Calculated properties

SrRuOsO6 (P312) (T/K = 300) was studied in DFT-r2SCAN, where its v_median of heat carriers along the axis of largest κ equals 1.8 km/s and its median phonon lifetime (heat-carrying modes, κ_max direction) equals 10 ps. MnRuSe2 (P-4m2) (T/K = 300) was studied in r2SCAN+rVV10, where its median speed of the phonons responsible for heat conduction along the hardest heat-flow direction equals 1.1 km/s and its median lifetime of phonons carrying heat along the worst-conducting direction equals 68 ps. Within r2SCAN+U, InMoO4 (C2/c) (T/K = 300) is found to have a median speed of the phonons responsible for heat conduction along the hardest heat-flow direction of 1.8 km/s and a median lifetime of phonons carrying heat along the worst-conducting direction of 5.2 ps. VP2S6 (P1) (T/K = 300) was studied in r2SCAN+rVV10, where its v_median of heat carriers along the axis of largest κ equals 2.7 km/s and its median phonon lifetime (heat-carrying modes, κ_max direction) equals 15 ps. Ca2BN2F (Pnma) (T/K = 300) was studied in DFT-r2SCAN, where its v_median of heat carriers along the axis of largest κ equals 2.4 km/s and its median phonon lifetime (heat-carrying modes, κ_max direction) equals 3.3 ps. Within DFT-r2SCAN, AgAuS4 (P2/c) (T/K = 300) is found to have a v_median of heat carriers along the axis of largest κ of 1.5 km/s and a median phonon lifetime (heat-carrying modes, κ_max direction) of 18 ps. ZrTeS2 (P2_1/m) (T/K = 300) was studied in r2SCAN+rVV10, where its median speed of the phonons responsible for heat conduction along the hardest heat-flow direction equals 1.6 km/s and its median lifetime of phonons carrying heat along the worst-conducting direction equals 86 ps. TmBi2O4I (P4/mmm) (T/K = 600) was studied in DFT-r2SCAN, where its median speed of the phonons responsible for heat conduction along the hardest heat-flow direction equals 1.6 km/s and its median lifetime of phonons carrying heat along the worst-conducting direction equals 19 ps. Na2GeTeO6 (P-31c) (T/K = 600) was studied in DFT-r2SCAN, where its v_median of heat carriers along the axis of largest κ equals 2.7 km/s and its median phonon lifetime (heat-carrying modes, κ_max direction) equals 3.5 ps. Within r2SCAN+rVV10, RbKHg2As2 (P-3m1) (at 300 K) is found to have a median speed of the phonons responsible for heat conduction along the hardest heat-flow direction of 1.0 km/s and a median lifetime of phonons carrying heat along the worst-conducting direction of 17 ps. Within DFT-r2SCAN, CdAl4As4Se (R3m) (T/K = 600) is found to have a v_median of heat carriers along the axis of largest κ of 1.9 km/s and a median phonon lifetime (heat-carrying modes, κ_max direction) of 14 ps. Within r2SCAN+rVV10, Bi2AsS2 (C2/m) (T/K = 600) is found to have a median speed of the phonons responsible for heat conduction along the hardest heat-flow direction of 0.99 km/s and a median lifetime of phonons carrying heat along the worst-conducting direction of 12 ps. Within r2SCAN+rVV10, InGeS3 (P-31m) (T/K = 600) is found to have a median speed of the phonons responsible for heat conduction along the hardest heat-flow direction of 1.7 km/s and a median lifetime of phonons carrying heat along the worst-conducting direction of 21 ps. ramsdellite MnO2 (Pnma) (T/K = 300) was studied in r2SCAN+U, where its median speed of the phonons responsible for heat conduction along the hardest heat-flow direction equals 2.8 km/s and its median lifetime of phonons carrying heat along the worst-conducting direction equals 34 ps. Within DFT-r2SCAN, BaLu2O4 (Pnma) (T/K = 300) is found to have a v_median of heat carriers along the axis of largest κ of 2.0 km/s and a median phonon lifetime (heat-carrying modes, κ_max direction) of 8.4 ps. GdZnAsO (P4/nmm) (T/K = 300) was studied in DFT-r2SCAN, where its median speed of the phonons responsible for heat conduction along the hardest heat-flow direction equals 1.8 km/s and its median lifetime of phonons carrying heat along the worst-conducting direction equals 36 ps. Within r2SCAN+rVV10, BaY2S4 (Pnma) (T/K = 300) is found to have a median speed of the phonons responsible for heat conduction along the hardest heat-flow direction of 1.9 km/s and a median lifetime of phonons carrying heat along the worst-conducting direction of 21 ps. BaPt(PO4)2 (C2/m) (T/K = 300) was studied in DFT-r2SCAN, where its v_median of heat carriers along the axis of largest κ equals 2.1 km/s. Within r2SCAN+rVV10, ScOI (C2/m) (T/K = 300) is found to have a median speed of the phonons responsible for heat conduction along the hardest heat-flow direction of 1.8 km/s and a median lifetime of phonons carrying heat along the worst-conducting direction of 42 ps. Within DFT-r2SCAN, Hg2Mo2O7 (P-1) (T/K = 600) is found to have a median speed of the phonons responsible for heat conduction along the hardest heat-flow direction of 1.1 km/s and a median lifetime of phonons carrying heat along the worst-conducting direction of 3.7 ps. ZrGeSe3S (Cmc2_1) (T/K = 300) was studied in r2SCAN+rVV10, where its v_median of heat carriers along the axis of largest κ equals 2.0 km/s and its median phonon lifetime (heat-carrying modes, κ_max direction) equals 20 ps. YNb3S6 (P6_3/mcm) (T/K = 300) was studied in DFT-r2SCAN, where its v_median of heat carriers along the axis of largest κ equals 2.5 km/s and its median phonon lifetime (heat-carrying modes, κ_max direction) equals 18 ps. Within r2SCAN+U, BaYCuFeO5 (P4mm) (T/K = 300) is found to have a median speed of the phonons responsible for heat conduction along the hardest heat-flow direction of 2.1 km/s and a median lifetime of phonons carrying heat along the worst-conducting direction of 16 ps. Within r2SCAN+rVV10, Mn2SnS6 (C2/m) (T/K = 600) is found to have a v_median of heat carriers along the axis of largest κ of 2.5 km/s and a median phonon lifetime (heat-carrying modes, κ_max direction) of 6.2 ps.